DFT results

r²SCAN+U gives BiCrTiO6 in P42nm a bulk modulus divided by modulus of rigidity of 2.11, a longitudinal wave velocity of 7.01 km s⁻¹, a shear wave velocity of 3.78 km s⁻¹, an average speed of sound of 4.22 km s⁻¹, a θD of 559 K and a κL,min of 1.6 W m⁻¹ K⁻¹.

PET-MAD-S 1.6+D3(BJ) (machine-learned potential) gives C6H5ClN2 in P-1 a formation energy per atom of -0.07 eV/atom.

PET-OMAD-S (machine-learned potential) predicts that ordered Ba0.25Ca0.75MgSbH in I4mm has a Hill shear modulus of 22.76 GPa, a Hill-averaged Young's modulus of 57.11 GPa, a C11 of 70.43 GPa, a C12 of 26.14 GPa, a C13 of 27.30 GPa and a C33 of 50.82 GPa.

r2SCAN gives Ag2InF6 in P42/mnm a saturation magnetic polarisation Js of 0.086 T and a spin polarisation at the Fermi level of -100 %.

r2SCAN predicts that Co2Cu5Ni5 in C2/m (-0.75% (001) biaxial strain) has a spin polarization near the Fermi level of -60.21 %, a largest local spin magnetic moment μ_spin of 2.043 μB, an elastic strain energy of 0.899 meV/atom and a direction-averaged in-plane stress σip (positive for tension) of -1.813 GPa.

r²SCAN+rVV10 predicts that TlCdCl2F in P21/m has an E_hull of 42 meV/atom, a cohesive energy of 3.09 eV/atom, a density of 5.59 g/cc and a ΔEf with SOC of -1.610 eV/atom.

r²SCAN+U predicts that Mg3Fe4V6O24(010) in P-1 (outermost layer O (out of FeO3), subsurface FeO2 (out of FeO3) and V) has a γ_surf of 0.64 J/m2.

r2SCAN predicts that CsSr2Au3 in Cmcm has a density of 7.62 g/cc, an energy above the convex hull of competing phases of 20 meV/atom, a cohesive energy of 3.07 eV/atom and a density of states at the Fermi level of 0.41 per eV per atom.